DFT results

Formula & Symmetry & Theory & Remark & Result \\
\hline
ZrHfC2 & P-6m2 & PBEsol & - & unit cell volume 59.14 Å³; number of formula units Z 1 \\
BeWCl₅ & C2/m & r2SCAN+U+rVV10 & - & unit cell volume 726.9 Å³; number of atoms in the cell 28 \\
tetradymite-type Sb₂Te₂Se & - & rev-vdW-DF2 & - & unit-cell volume (hexagonal axes, Z = 3) 464.5 Å³ \\
KMn₂As₂ & I4/mmm & PBE & not the ground state & volume of the unit cell (Z = 2) 207.8 Å³; volume per atom 20.78 Å³ \\
anatase (titanium dioxide) & - & GFN1-xTB (tight binding) & - & unit cell volume 122.1 Å³; number of formula units Z 4 \\
Hg3Bi4Sb2 & C2/c & r²SCAN & - & unit-cell volume 1189 Å³; number of formula units Z 4; volume per atom 33.02 Å³ \\
Sn4S5Se2Te & Cm & PBEsol & - & unit-cell volume 604.4 Å³; number of atoms in the cell 24 \\
Rb₂SrSn₂Se₄ & C2/m & PET-MAD-S 1.6 (machine-learned potential) & - & unit cell volume 600.8 Å³; number of atoms in the cell 18 \\
Al₂AsSb & Fdd2 & PBEsol & - & cell volume 829.7 Å³; number of atoms in the cell 32; volume per atom 25.93 Å³ \\
Nb₂PtTe₆ & C2/m & vdW-DF-cx & - & unit-cell volume 461.0 Å³; number of atoms in the cell 18 \\
Y₂ScMo₉ & R3̄m & r²SCAN & - & unit cell volume (hexagonal axes) 684.9 Å³; number of atoms in the cell 36; volume per atom 19.03 Å³ \\
Cu2ZnSnSe4 & I-42m & r2SCAN+rVV10 & - & conventional cell volume (Z = 2) 364.3 Å³; volume per atom 22.77 Å³ \\
MnCo2PdNi4 & P-4m2 & PBEsol & - & unit cell volume (8 atoms) 89.45 Å³; volume per atom 11.18 Å³ \\
In₄PAs₃ & Amm2 & GFN1-xTB (tight binding) & - & unit cell volume 442.6 Å³; number of formula units Z 2; volume per atom 27.66 Å³ \\
Y₄BiSe₂ & Cmcm & r²SCAN & - & volume of the unit cell 761.6 Å³; number of formula units Z 4; volume per atom 27.20 Å³ \\
SbPoI & R3m & HSE06+D3 & - & cell volume (hexagonal axes) 315.2 Å³; number of atoms in the cell 9; volume per atom 35.02 Å³ \\
KNbO₂ & R3m & vdW-DF3-opt2 & - & volume of the unit cell (hexagonal axes) 151.7 Å³; number of atoms in the cell 12 \\
Fe₂Co₅Ge & Pbam & r²SCAN & - & volume of the conventional unit cell 182.1 Å³; number of atoms in the cell 16 \\
calcium metagermanate (CaGeO₃) & I4/mcm & MACE-MPA-0 (machine-learned potential) & - & unit cell volume 215.4 Å³; number of formula units Z 4; volume per atom 10.77 Å³ \\
SrNi₂Zn₃ & P6/mmm & PBEsol & - & unit cell volume 96.29 Å³; number of atoms in the cell 6 \\
B₇NP₃As₃ & R3m & PBEsol & - & volume of the unit cell (hexagonal axes) 490.1 Å³; number of formula units Z 3 \\
SrHg₄Ge₃ & P4/mmm & PBEsol+D3(BJ) & - & conventional cell volume (8 atoms) 182.2 Å³ \\
CdZn₃Se₄ & P4̄3m & r²SCAN & - & volume of the conventional unit cell 193.4 Å³; number of formula units Z 1 \\
ErSnGe & Cmcm & r²SCAN & - & conventional cell volume 279.6 Å³; number of atoms in the cell 12 \\